GeIr2Si2 (I4/mmm) by PET-OMat-S (machine-learned potential) => cell volume V 162.5 Å³, number of atoms in the cell 10, volume per atom 16.25 Å³
Ca3Cu4O11Ra2Tl (Pmm2) by r²SCAN => cell volume (Z = 1) 287.1 Å³